DFT results

Task: estimate the DFT-r2SCAN result for Fr2NaInF6 (Fm-3m).
Answer: unit cell volume (40 atoms) 731.5 Å³

Task: estimate the DFT-PBEsol result for Ta2VC3 (P-3m1).
Answer: unit cell volume 61.65 Å³ and number of atoms in the cell 6

Task: estimate the r²SCAN+rVV10 result for KInSnS4 (P2_1/m).
Answer: conventional cell volume 368.6 Å³, number of formula units Z 2 and volume per atom 26.33 Å³

Task: estimate the DFT (LDA) result for C2N2Se (Cmce).
Answer: conventional cell volume (Z = 8) 733.9 Å³

Task: estimate the DFT-PBEsol result for thortveitite-type magnesium diphosphate.
Answer: unit-cell volume (22 atoms) 234.8 Å³ and volume per atom 10.67 Å³

Task: estimate the r²SCANh result for NaBeP (P6_3/mmc).
Answer: unit cell volume (Z = 2) 102.2 Å³

Task: estimate the DFT-r2SCAN result for SrGaSi (P63/mmc).
Answer: unit cell volume 286.7 Å³, number of atoms in the cell 12 and volume per atom 23.89 Å³

Task: estimate the MS1 result for KTlH2Br4 (I422).
Answer: cell volume (16 atoms) 467.8 Å³ and volume per atom 29.24 Å³

Q: What does DFT-PBE give for Ce3ZrO8 (Pm-3m)?
A: The unit cell volume is 155.6 Å³ and the number of formula units Z is 1.

Q: What does DFT-r2SCAN give for AuRhS2 (Pmmm)?
A: The volume of the unit cell is 77.28 Å³ and the number of formula units Z is 1.

Task: estimate the vdW-DF result for SrMg5P4 (P-3m1).
Answer: cell volume (10 atoms) 223.2 Å³

Task: estimate the DFT-r2SCAN result for MoTa2AlC3 (Cm).
Answer: unit-cell volume (14 atoms) 162.4 Å³